DFT results

Crystal & Space group & Theory & Remark & Result \\
\hline
Ag$_3$Al & Pmmn, #59 & MACE-MPA-0 (machine-learned potential) & - & volume of the unit cell (8 atoms) 136.7 Å³ \\
Tl2TiBr6 & P21/c & r²SCAN+rVV10 & - & unit cell volume (Z = 2) 537.5 Å³ \\
CoNi & Pm$\bar{3}$m, #221 & PET-OMat-S (machine-learned potential) & - & cell volume V (Z = 1) 21.89 Å³ \\
SnSi2O5 & C2 & r²SCAN+rVV10 & - & unit cell volume (Z = 20) 2178 Å³ \\
La$_2$Ir$_9$Pb$_3$B$_4$ & P6/mmm, #191 & r²SCAN & - & unit cell volume 294.3 Å³; number of formula units Z 1 \\
Hf$_4$CN$_3$ & Pm$\bar{3}$m, #221 & DFT-LDA & - & unit-cell volume 90.67 Å³; number of atoms in the cell 8; volume per atom 11.33 Å³ \\
InAlPBi & P3m1, #156 & GGA-PBE & - & unit cell volume 116.9 Å³; number of atoms in the cell 4; volume per atom 29.22 Å³ \\
BiAlO$_3$ & R$\bar{3}$c, #167 & GGA-PBEsol & - & conventional cell volume (hexagonal axes, Z = 6) 321.7 Å³; volume per atom 10.72 Å³ \\
MnFe2Al3 & Cmmm & HSE & doubtful & unit cell volume 202.7 Å³; number of formula units Z 2; volume per atom 16.89 Å³ \\
Zn$_2$SSe & P4/nmm, #129 & r²SCAN & - & cell volume V 140.6 Å³; number of formula units Z 2 \\
selenium (Se) & Cc, #9 & r²SCAN+rVV10 & - & conventional cell volume (20 atoms) 586.0 Å³ \\
AlGaTeSe4 & I-4 & MS-B86bl & - & unit-cell volume (Z = 2) 398.7 Å³ \\
ordered Ti$_{0.5}$Zr$_{1.5}$Pd & P4mm, #99 & r²SCAN & - & cell volume V 114.1 Å³; number of atoms in the cell 6; volume per atom 19.01 Å³ \\
BaCuSi & P-6m2 & optB88-vdW & - & unit cell volume 75.60 Å³; number of formula units Z 1 \\
B2 ScPt & Pm$\bar{3}$m, #221 & vdW-DF-cx & - & volume of the unit cell (2 atoms) 34.76 Å³ \\
LaBiO$_3$ & R$\bar{3}$, #148 & r²SCAN & - & cell volume (hexagonal axes) 519.0 Å³; number of atoms in the cell 30 \\